{"formula": "orthorhombic BeB2C2", "sg": "Pmmn", "xc": "r2SCAN", "unit cell volume [Å³]": 155.6, "number of atoms in the cell": 20}
{"formula": "tetragonal Ni2AgSb", "sg": "P4/mmm", "xc": "HSE06", "unit cell volume (4 atoms) [Å³]": 58.18}
{"formula": "trigonal SnSi3", "sg": "P3m1", "xc": "r2SCAN", "unit cell volume [Å³]": 373.0, "number of atoms in the cell": 16}
{"formula": "tetragonal Hg2SeS", "sg": "I-42d", "xc": "r²SCAN+rVV10", "unit cell volume [Å³]": 436.2, "number of atoms in the cell": 16, "volume per atom [Å³]": 27.26}
{"formula": "hexagonal Sc2AlP3", "sg": "P-6m2", "xc": "PBE", "unit cell volume (Z = 1) [Å³]": 110.1}
{"formula": "rhombohedral Al5P2As2Sb", "sg": "R3m", "xc": "r2SCAN", "unit cell volume (hexagonal axes) [Å³]": 693.4, "number of formula units Z": 3}
{"formula": "trigonal AgCuTi2", "sg": "P3m1", "xc": "SevenNet-0 (machine-learned potential)", "unit cell volume (Z = 1) [Å³]": 65.35, "volume per atom [Å³]": 16.34}
{"formula": "tetragonal Cs2CdCrCl6", "sg": "I4/mmm", "xc": "r²SCAN+U+rVV10", "unit cell volume (20 atoms) [Å³]": 547.0, "volume per atom [Å³]": 27.35}
{"formula": "monoclinic K2VS2F", "sg": "P2/m", "xc": "r2SCAN", "unit cell volume (12 atoms) [Å³]": 339.4, "volume per atom [Å³]": 28.28}
{"formula": "Fe3Ni", "sg": "R-3m", "xc": "r2SCAN", "unit cell volume (hexagonal axes, 12 atoms) [Å³]": 138.1}
{"formula": "omega-Ta", "sg": "P6/mmm", "xc": "EAM (force field)", "unit cell volume (3 atoms) [Å³]": 52.28}
{"formula": "PbCuPF", "sg": "P4/mmm", "xc": "r2SCAN", "unit cell volume (4 atoms) [Å³]": 75.40}
{"formula": "Sr6HoSc(BO3)6", "sg": "R-3", "xc": "r2SCAN", "unit cell volume (hexagonal axes, 96 atoms) [Å³]": 1201}
{"formula": "CaAgPO4", "sg": "I-4", "xc": "r²SCAN+D3(BJ)", "unit cell volume [Å³]": 227.7, "number of formula units Z": 2, "volume per atom [Å³]": 16.27}
{"formula": "hexagonal LiLaI2", "sg": "P-6m2", "xc": "r²SCAN+rVV10", "unit cell volume [Å³]": 234.7, "number of formula units Z": 2}
{"formula": "Zn4SSeTe2", "sg": "C2/m", "xc": "r2SCAN", "unit cell volume [Å³]": 328.1, "number of atoms in the cell": 16, "volume per atom [Å³]": 20.50}
{"formula": "BaGe", "sg": "Cmcm", "xc": "PBE", "unit cell volume [Å³]": 268.2, "number of atoms in the cell": 8, "volume per atom [Å³]": 33.52}
{"formula": "triclinic K2AsPH2", "sg": "P1", "xc": "PET-MAD-S 1.6 (machine-learned potential)", "unit cell volume [Å³]": 160.3, "number of atoms in the cell": 6}
{"formula": "tetragonal LuAu4", "sg": "I4/mmm", "xc": "mBEEF", "unit cell volume [Å³]": 191.9, "number of atoms in the cell": 10, "volume per atom [Å³]": 19.19}
{"formula": "trigonal InAl2", "sg": "P-3m1", "xc": "PBE", "unit cell volume [Å³]": 60.85, "number of atoms in the cell": 3, "volume per atom [Å³]": 20.28}
{"formula": "orthorhombic In2GaBSb2P2", "sg": "Pmm2", "xc": "PET-OMAD-S (machine-learned potential)", "unit cell volume [Å³]": 188.8, "number of formula units Z": 1}
{"formula": "orthorhombic FeAl7Ta16O48", "sg": "Cmmm", "xc": "r2SCAN", "unit cell volume (Z = 2) [Å³]": 1554}
{"formula": "hexagonal KSb(BF4)F3", "sg": "P63", "xc": "PBE", "unit cell volume [Å³]": 384.4, "number of atoms in the cell": 20}
{"formula": "monoclinic Co2V2O7", "sg": "P21/c", "xc": "r²SCAN+U", "unit cell volume [Å³]": 515.2, "number of formula units Z": 4}